Simulation summary

compound, system, method, remark, formation energy (charge 0) [eV], formation energy (charge -1) [eV]
Al2HfO5 glass, "La_Hf, mean over sites, Fermi level at the valence band's top, against double hcp La and hcp Hf", r²SCAN, the same calculation in HSE06 failed its lab check; a learned potential made the glass, 2.98, 3.43